DFT results

1. Sr₂IrRhN₂ (space group Pmmm, #47): DFT-PBEsol unit-cell volume (6 atoms) 108.3 Å³, volume per atom 18.05 Å³
2. In₃Al₂N₅ (space group Pna2₁, #33): DFT (r2SCAN) cell volume 529.6 Å³, number of atoms in the cell 40
3. Hf₄ZrTi₃S₁₆ (space group P3̄m1, #164): PBE+D3(BJ) unit cell volume (24 atoms) 490.3 Å³, volume per atom 20.43 Å³
4. SrCaHfSnO₆ (space group F4̄3m, #216): DFT (r2SCAN) volume of the unit cell (Z = 4) 537.4 Å³
5. GeBiSbSe4 (space group I-4m2): DFT-PBE unit-cell volume (14 atoms) 382.6 Å³, volume per atom 27.33 Å³
6. Ba₂TiZrO₆ (space group P4/mmm, #123): DFT-PBEsol cell volume 136.2 Å³, number of formula units Z 1
7. ZnGa2ZrN4 (space group Pc): DFT (r2SCAN) conventional cell volume 199.4 Å³, number of atoms in the cell 16
8. zinc-blende niobium(III) nitride: DFT (r2SCAN) cell volume V 107.1 Å³, number of formula units Z 4
9. Rh2O3(II)-type diindium trioxide: MACE-MPA-0 (machine-learned potential) conventional cell volume 256.2 Å³, number of atoms in the cell 20
10. Cd₅HgS₃Te₃ (space group P3m1, #156): DFT-PBE unit-cell volume (12 atoms) 370.8 Å³, volume per atom 30.90 Å³
11. ScRh4Si2 (space group Pnma): DFT (r2SCAN) cell volume (28 atoms) 393.4 Å³, volume per atom 14.05 Å³
12. In₃GaTeSe₃ (space group P3m1, #156): PET-MAD-S 1.6+D3(BJ) (machine-learned potential) conventional cell volume 237.1 Å³, number of formula units Z 1
13. MgIr₂Sn₂ (space group Pmmn, #59): HSE12s unit cell volume 185.1 Å³, number of atoms in the cell 10
14. CoNiCu2 (space group P3m1): DFT-PBE unit cell volume (4 atoms) 45.71 Å³, volume per atom 11.43 Å³
15. CsP₂O₄N (space group Cm, #8): DFT (r2SCAN) unit cell volume (16 atoms) 261.0 Å³
16. YbAuTl (space group P6̄2m, #189): DFT (r2SCAN) unit-cell volume (Z = 3) 214.5 Å³
17. CaIBr (space group F-43m): r2SCAN+rVV10 conventional cell volume (48 atoms) 1822 Å³
18. AlVO4 (space group Imma): DFT (r2SCAN) unit-cell volume (24 atoms) 228.5 Å³
19. Rb2VI3F (space group Immm): DFT-PBEsol unit-cell volume (Z = 2) 452.9 Å³
20. FeNi5B4 (space group C2/m): MACE-MPA-0 (machine-learned potential) volume of the conventional unit cell 174.1 Å³, number of atoms in the cell 20
21. BaRu₂SiP (space group I4mm, #107): DFT (r2SCAN) unit cell volume (Z = 2) 201.8 Å³
22. vanadium oxymonochloride (space group Pmmn, #59): rev-vdW-DF2 volume of the unit cell (6 atoms) 97.09 Å³
23. bcc wolfram: DFT-PBE unit-cell volume 32.31 Å³, number of atoms in the cell 2
24. Bi₂TeS₂ (space group R3m, #160): r2SCAN+D4 cell volume (hexagonal axes, Z = 3) 435.6 Å³
25. KCu₃S₂ (space group P3̄m1, #164): DFT (r2SCAN) unit cell volume (Z = 1) 139.7 Å³
26. Dy₆Fe₁₆In₆Al (space group Fm3̄m, #225): DFT-PBE volume of the unit cell (Z = 4) 2018 Å³
27. ZrVW₈ (space group R3̄m, #166): DFT-PBE volume of the conventional unit cell (hexagonal axes, 30 atoms) 489.3 Å³
28. monoclinic Ba₂BiSbO₆: DFT-PBE unit cell volume 323.2 Å³, number of atoms in the cell 20
29. RbPa2As3 (space group P-3m1): DFT-PBE unit-cell volume (6 atoms) 173.8 Å³
30. Cd₂SSe (space group R3m, #160): DFT-PBEsol volume of the conventional unit cell (hexagonal axes) 315.1 Å³, number of atoms in the cell 12
31. SiGe (space group I4̄m2, #119): DFT-PBEsol conventional cell volume 66.87 Å³, number of atoms in the cell 4, volume per atom 16.72 Å³
32. HgMgSe₂ (space group P6₃mc, #186): MS2 unit-cell volume 221.2 Å³, number of formula units Z 2